Simulation summary

| compound | space group | theory | n-type doping limit (E_CBM − E_F) [eV] |
|---|---|---|---|
| WSeS (tungsten sulfide selenide) | Pnma | the study of doping limits (r2SCAN+rVV10, against HSE06's band edges) | -1.00 |